Simulation summary

PrFe4P12 (Im-3); r²SCAN+rVV10; unit cell volume 470.9 Å³; number of atoms in the cell 34
CaCu$_2$Sn$_2$ (C2/m); HSE06; unit-cell volume (Z = 2) 214.5 Å³
PtAg$_8$ (I4/mmm); r2SCAN; unit-cell volume (Z = 2) 305.5 Å³
TiNbRh6Tl4 (Cmmm); PBEsol; cell volume (24 atoms) 402.2 Å³
Mn$_2$RhPb (I$\bar{4}$m2); r2SCAN; cell volume V (Z = 2) 132.9 Å³
AlCu (R$\bar{3}$m); MACE-MPA-0 (machine-learned potential); volume of the unit cell (hexagonal axes, Z = 3) 82.05 Å³; volume per atom 13.68 Å³
Mg$_8$PdBi$_2$ (C2/m); r2SCAN; unit cell volume 537.7 Å³; number of formula units Z 2
Y$_3$MnO$_6$ (Cmc2$_1$); r²SCAN+U; conventional cell volume 534.0 Å³; number of formula units Z 4
YbMg2Bi2 (P-3m1); r2SCAN; unit-cell volume 148.5 Å³; number of atoms in the cell 5; volume per atom 29.69 Å³
MnFe$_3$Co (Cmmm); r2SCAN (remark: doubtful); unit-cell volume 242.3 Å³; number of atoms in the cell 20; volume per atom 12.12 Å³
SnSi3CGe3 (Cm); GFN1-xTB (tight binding); unit cell volume 328.4 Å³; number of atoms in the cell 16
Zn$_6$Se$_2$STe$_3$ (P31m); LDA; unit cell volume (Z = 1) 285.7 Å³